orthorhombic zinc selenate (ZnSeO₄) (No. 62) by r2SCAN meta-GGA → VB1–VB2 splitting 0.00 eV
orthorhombic SrAu₂SiS₄ (No. 23) by r2SCAN+rVV10 → VB1–VB2 splitting 1.04 eV